Computed values

monoclinic YScTe2Se2 [P2_1] by r2SCAN -> cell volume V 337.0 Å³, number of atoms in the cell 12, volume per atom 28.08 Å³
orthorhombic BaSnBi2 [Cmcm] by MACE-MPA-0 (machine-learned potential) -> cell volume V 576.1 Å³, number of formula units Z 4, volume per atom 36.00 Å³
tetragonal HfScZr2Cu4Si8 [I4mm] by PBE -> unit-cell volume (32 atoms) 496.6 Å³
rhombohedral Cd2SeTe [R3m] by LDA -> conventional cell volume (hexagonal axes, 24 atoms) 709.3 Å³
orthorhombic Y2ZrO5 [Pnma] by r2SCAN -> volume of the conventional unit cell 441.6 Å³, number of atoms in the cell 32
LuCdCCl [P-3m1] by r2SCAN+rVV10 -> unit cell volume (8 atoms) 148.6 Å³
monoclinic InZr2N3 [C2/m] by PBEsol -> volume of the conventional unit cell 145.6 Å³, number of atoms in the cell 12
rhombohedral bismuth indate (BiInO3) [R32] by PBEsol -> volume of the unit cell (hexagonal axes, Z = 6) 439.0 Å³
hexagonal Sc3Cu5 [P-62m] by r2SCAN -> cell volume V 128.4 Å³, number of atoms in the cell 8
orthorhombic Ir6Cu3Mg2Zn [Cmm2] by SOGGA -> cell volume V (24 atoms) 330.9 Å³
monoclinic BeTiN2 [P2_1/c] by r2SCANh -> unit cell volume (Z = 4) 147.7 Å³, volume per atom 9.230 Å³
tetragonal Sc2VMoGa2 [P-4m2] by PBEsol -> conventional cell volume (6 atoms) 103.2 Å³
gamma-Ni2Zn11 by PBEsol -> unit cell volume 677.0 Å³, number of atoms in the cell 52, volume per atom 13.02 Å³
rhombohedral Hf2AlC [R-3m] by PET-OMat-S (machine-learned potential) -> cell volume (hexagonal axes, Z = 3) 200.4 Å³, volume per atom 16.70 Å³
rhombohedral Ba4Mo2TcO12 [R-3m] by HSE06 -> cell volume V (hexagonal axes) 786.0 Å³, number of formula units Z 3
tetragonal Hf2Ta5Pd [P4/mmm] by r2SCAN -> unit cell volume 147.3 Å³, number of atoms in the cell 8
rhombohedral LuIr(BO3)2 [R-3] by r2SCAN -> unit cell volume (hexagonal axes, Z = 3) 307.5 Å³, volume per atom 10.25 Å³
hexagonal LiMgTa2O4F [P-6c2] by r2SCAN -> cell volume (Z = 6) 575.6 Å³
SiC [P3m1] by GFN1-xTB (tight binding) -> unit cell volume 142.9 Å³, number of atoms in the cell 12, volume per atom 11.91 Å³
hexagonal TbPtP [P-6m2] by PET-OMat-S (machine-learned potential) -> unit cell volume 57.82 Å³, number of formula units Z 1, volume per atom 19.27 Å³
tetragonal Y2Sc2Tl2O [I4/mmm] by r2SCAN+rVV10 -> conventional cell volume (Z = 2) 307.7 Å³
monoclinic Ag2In5 [C2/m] by r2SCAN -> conventional cell volume 320.0 Å³, number of atoms in the cell 14
rhombohedral Bi2Te2S [R-3m] by HSE06+D3 -> volume of the conventional unit cell (hexagonal axes) 442.5 Å³, number of atoms in the cell 15
orthorhombic TiSnO4 [P2_12_12_1] by HSE06 -> conventional cell volume 279.2 Å³, number of atoms in the cell 24